Calculated properties

tetragonal Ni12IrGe3 (space group P4/mmm) | r2SCAN meta-GGA | states at Fermi level with spin-orbit coupling 0.85 per eV per atom